- MgMn4Ge3 (P-31m): r2SCAN (remark: the magnetic order is undecided) largest local moment 3.74 Bohr magnetons, saturation magnetization 1.30 T, magnitude of the spin polarisation P at the Fermi energy 12 %, magnetic energy difference ΔE = E_other − EFM (lowest-energy other order) 1 meV per magnetic atom